Simulation summary

## GaNiY₂ [P4/mmm, no. 123]
r²SCAN results
plasma frequency: 3.41 eV
rms Fermi velocity: 4.34 ×10⁵ m/s
resistivity times mean free path: 19.3 ×10⁻¹⁶ Ω m²
lowest plasma frequency: 2.38 eV
highest plasma frequency: 3.83 eV
resistivity times mean free path along best axis: 16.2 ×10⁻¹⁶ Ω m²

## Zr₂MgSc₅ [P1̄, no. 2]
r²SCAN results
plasma frequency: 1.64 eV
rms Fermi velocity: 1.48 ×10⁵ m/s
resistivity times mean free path: 28.9 ×10⁻¹⁶ Ω m²
lowest plasma frequency: 1.06 eV
highest plasma frequency: 2.36 eV
resistivity times mean free path along best axis: 14.4 ×10⁻¹⁶ Ω m²

## CuPtMg₂ [P4/mmm, no. 123]
r²SCAN results
plasma frequency: 7.05 eV
rms Fermi velocity: 9.30 ×10⁵ m/s
resistivity times mean free path: 10.0 ×10⁻¹⁶ Ω m²
lowest plasma frequency: 5.33 eV
highest plasma frequency: 7.76 eV
resistivity times mean free path along best axis: 8.82 ×10⁻¹⁶ Ω m²

## AgPtPdB [R3m, no. 160]
r²SCAN results
plasma frequency: 5.13 eV
rms Fermi velocity: 8.47 ×10⁵ m/s
resistivity times mean free path: 16.5 ×10⁻¹⁶ Ω m²
lowest plasma frequency: 4.65 eV
highest plasma frequency: 5.97 eV
resistivity times mean free path along best axis: 14.2 ×10⁻¹⁶ Ω m²

## Sn₂AgCuY₂ [Pm, no. 6]
r²SCAN results
plasma frequency: 1.43 eV
rms Fermi velocity: 3.72 ×10⁵ m/s
resistivity times mean free path: 92.7 ×10⁻¹⁶ Ω m²
lowest plasma frequency: 1.35 eV
highest plasma frequency: 1.52 eV
resistivity times mean free path along best axis: 83.9 ×10⁻¹⁶ Ω m²

## NiTb₂As₂ [P6₃/mmc, no. 194]
r²SCAN results
plasma frequency: 2.07 eV
rms Fermi velocity: 3.80 ×10⁵ m/s
resistivity times mean free path: 47.0 ×10⁻¹⁶ Ω m²
lowest plasma frequency: 1.57 eV
highest plasma frequency: 2.28 eV
resistivity times mean free path along best axis: 39.9 ×10⁻¹⁶ Ω m²

## IrSrSi [P2₁3, no. 198]
r²SCAN results
plasma frequency: 3.52 eV
rms Fermi velocity: 3.79 ×10⁵ m/s
resistivity times mean free path: 17.4 ×10⁻¹⁶ Ω m²

## Zr2TaPd [P4/mmm]
r²SCAN results
plasma frequency: 5.05 eV
rms Fermi velocity: 4.82 ×10⁵ m/s
resistivity times mean free path: 9.97 ×10⁻¹⁶ Ω m²
lowest plasma frequency: 4.08 eV
highest plasma frequency: 5.47 eV
resistivity times mean free path along best axis: 8.79 ×10⁻¹⁶ Ω m²

## Pd₉La₂Sr [R3̄m, no. 166]
r²SCAN results
plasma frequency: 2.47 eV
rms Fermi velocity: 3.36 ×10⁵ m/s
resistivity times mean free path: 30.4 ×10⁻¹⁶ Ω m²
lowest plasma frequency: 1.45 eV
highest plasma frequency: 2.84 eV
resistivity times mean free path along best axis: 23.7 ×10⁻¹⁶ Ω m²

## Hf6Zr3O [Cmc21]
r²SCAN results
plasma frequency: 2.85 eV
rms Fermi velocity: 3.57 ×10⁵ m/s
resistivity times mean free path: 22.4 ×10⁻¹⁶ Ω m²
lowest plasma frequency: 2.04 eV
highest plasma frequency: 3.88 eV
resistivity times mean free path along best axis: 12.3 ×10⁻¹⁶ Ω m²

## Al₂Cu₄TiSc [I4₁/amd, no. 141]
r²SCAN results
plasma frequency: 4.22 eV
rms Fermi velocity: 5.96 ×10⁵ m/s
resistivity times mean free path: 17.2 ×10⁻¹⁶ Ω m²
lowest plasma frequency: 4.12 eV
highest plasma frequency: 4.27 eV
resistivity times mean free path along best axis: 16.6 ×10⁻¹⁶ Ω m²

## CuSr₂AsP [Pmmn, no. 59]
r²SCAN+rVV10 results
plasma frequency: 2.58 eV
rms Fermi velocity: 4.53 ×10⁵ m/s
resistivity times mean free path: 34.5 ×10⁻¹⁶ Ω m²
lowest plasma frequency: 0.87 eV
highest plasma frequency: 3.83 eV
resistivity times mean free path along best axis: 16.1 ×10⁻¹⁶ Ω m²

## Gd2AlGe2 [C2/c]
r²SCAN results
plasma frequency: 3.34 eV
rms Fermi velocity: 6.56 ×10⁵ m/s
resistivity times mean free path: 31.1 ×10⁻¹⁶ Ω m²
lowest plasma frequency: 2.24 eV
highest plasma frequency: 4.33 eV
resistivity times mean free path along best axis: 20.6 ×10⁻¹⁶ Ω m²

## LaRh3Si7 [R-3c]
r²SCAN results
plasma frequency: 1.18 eV
rms Fermi velocity: 3.03 ×10⁵ m/s
resistivity times mean free path: 113 ×10⁻¹⁶ Ω m²
lowest plasma frequency: 0.93 eV
highest plasma frequency: 1.29 eV
resistivity times mean free path along best axis: 98.2 ×10⁻¹⁶ Ω m²

## La6Si2BiTe3 [C2/m]
r²SCAN+rVV10 results
plasma frequency: 2.52 eV
rms Fermi velocity: 5.81 ×10⁵ m/s
resistivity times mean free path: 46.6 ×10⁻¹⁶ Ω m²
lowest plasma frequency: 2.18 eV
highest plasma frequency: 2.80 eV
resistivity times mean free path along best axis: 39.1 ×10⁻¹⁶ Ω m²

## Al₄Co₅Fe [P4/mmm, no. 123]
r²SCAN results
plasma frequency: 3.68 eV
rms Fermi velocity: 5.21 ×10⁵ m/s
resistivity times mean free path: 20.1 ×10⁻¹⁶ Ω m²
lowest plasma frequency: 2.89 eV
highest plasma frequency: 4.02 eV
resistivity times mean free path along best axis: 16.8 ×10⁻¹⁶ Ω m²

## AgBi2F11 [Ibam]
r²SCAN results
plasma frequency: 0.69 eV
rms Fermi velocity: 1.40 ×10⁵ m/s
resistivity times mean free path: 206 ×10⁻¹⁶ Ω m²
lowest plasma frequency: 0.65 eV
highest plasma frequency: 0.74 eV
resistivity times mean free path along best axis: 144 ×10⁻¹⁶ Ω m²

## BiAu₄Sr [F4̄3m, no. 216]
r²SCAN results
plasma frequency: 3.78 eV
rms Fermi velocity: 6.07 ×10⁵ m/s
resistivity times mean free path: 21.6 ×10⁻¹⁶ Ω m²

## Ba3Bi2O [Cmcm]
r²SCAN+rVV10 results
plasma frequency: 3.62 eV
rms Fermi velocity: 9.72 ×10⁵ m/s
resistivity times mean free path: 36.5 ×10⁻¹⁶ Ω m²
lowest plasma frequency: 0.19 eV
highest plasma frequency: 5.08 eV
resistivity times mean free path along best axis: 17.9 ×10⁻¹⁶ Ω m²

## Au₃Pd₂Ca₈ [Cmmm, no. 65]
r²SCAN results
plasma frequency: 2.64 eV
rms Fermi velocity: 3.62 ×10⁵ m/s
resistivity times mean free path: 29.0 ×10⁻¹⁶ Ω m²
lowest plasma frequency: 2.49 eV
highest plasma frequency: 2.76 eV
resistivity times mean free path along best axis: 26.4 ×10⁻¹⁶ Ω m²

## Zn₂Rh₅GeB₂ [P4/mbm, no. 127]
r²SCAN results
plasma frequency: 2.81 eV
rms Fermi velocity: 4.07 ×10⁵ m/s
resistivity times mean free path: 29.6 ×10⁻¹⁶ Ω m²
lowest plasma frequency: 2.42 eV
highest plasma frequency: 3.47 eV
resistivity times mean free path along best axis: 21.8 ×10⁻¹⁶ Ω m²

## InSbTe₃ [P2₁/m, no. 11]
r²SCAN+rVV10 results
plasma frequency: 0.74 eV
rms Fermi velocity: 2.89 ×10⁵ m/s
resistivity times mean free path: 295 ×10⁻¹⁶ Ω m²
lowest plasma frequency: 0.57 eV
highest plasma frequency: 0.82 eV
resistivity times mean free path along best axis: 255 ×10⁻¹⁶ Ω m²

## Bi2ZnFeO6 [P4mm]
r²SCAN+U results
plasma frequency: 0.45 eV
rms Fermi velocity: 1.27 ×10⁵ m/s
resistivity times mean free path: 339 ×10⁻¹⁶ Ω m²
lowest plasma frequency: 0.04 eV
highest plasma frequency: 0.55 eV
resistivity times mean free path along best axis: 227 ×10⁻¹⁶ Ω m²

## Zn₈AuIr₂ [Cmmm, no. 65]
r²SCAN results
plasma frequency: 4.83 eV
rms Fermi velocity: 6.46 ×10⁵ m/s
resistivity times mean free path: 14.3 ×10⁻¹⁶ Ω m²
lowest plasma frequency: 4.26 eV
highest plasma frequency: 5.78 eV
resistivity times mean free path along best axis: 9.74 ×10⁻¹⁶ Ω m²